Computed values

CaNi2Si (Pmmn)
functional: r2SCAN
unit cell volume: 134.6 Å³
number of atoms in the cell: 8

PbBi2Te4 (C2/c)
functional: r²SCAN+rVV10
unit cell volume: 1015 Å³
number of formula units Z: 4

Sc4TeS2 (Cmcm)
functional: r2SCAN
cell volume V: 570.6 Å³
number of atoms in the cell: 28
volume per atom: 20.38 Å³

Ag4Au4Ga2Sb (C2/m)
functional: r²SCAN-L
cell volume V (22 atoms): 410.2 Å³

RbAgZrS3 (P2_1/m)
functional: r²SCAN+rVV10
volume of the conventional unit cell (Z = 2): 290.6 Å³
volume per atom: 24.22 Å³

Cu4SiCS6 (C2)
functional: PET-OMat-S+D3(BJ) (machine-learned potential)
unit cell volume: 414.6 Å³
number of atoms in the cell: 24

Nb3Se2Te4 (P3m1)
functional: r²SCAN+rVV10
volume of the unit cell (Z = 1): 236.4 Å³

UCo (I2_13)
functional: r2SCAN
volume of the unit cell: 245.1 Å³
number of atoms in the cell: 16

W2MoS3Se3 (Cm)
functional: rVV10
conventional cell volume: 359.1 Å³
number of atoms in the cell: 18

Hg4SF6 (P4_2/nmc)
functional: r2SCAN
unit cell volume (22 atoms): 367.6 Å³

Li2BaSe2 (P-3m1)
functional: r2SCAN
unit cell volume (Z = 1): 128.4 Å³

TaNiGa2 (P4/mmm)
functional: PET-OMat-S (machine-learned potential)
unit-cell volume: 58.22 Å³
number of atoms in the cell: 4

Cu3MnFeS4 (F-43m)
functional: r2SCAN
cell volume: 1232 Å³
number of atoms in the cell: 72

CaPtAl3 (Fmm2)
functional: HSE06
volume of the unit cell (Z = 4): 394.2 Å³
volume per atom: 19.71 Å³

Sr2FeRuO4 (I4/mmm)
functional: r2SCAN
unit-cell volume: 224.2 Å³
number of formula units Z: 2

HfVS4 (C2/m)
functional: PBE+D3(BJ)
cell volume V: 228.2 Å³
number of formula units Z: 2